Calculated properties

compound & symmetry & system & theory & result \\
\hline
perovskite SrHfS3 & Pnma & (101) surface & r2SCAN meta-GGA & E_surf 0.7 J m⁻² \\
GaBP2 & R3m & +1% equibiaxial strain in (10-10) & DFT-LDA & strain energy per atom 2.552 meV per atom; average in-plane stress (tensile positive) 2.710 GPa \\